First-principles data

1. Ga2PAs (P3m1): DFT (LDA) unit-cell volume 249.4 Å³, number of formula units Z 3
2. Bi3SBr7 (P3m1): r²SCAN+D4 unit-cell volume (Z = 1) 374.2 Å³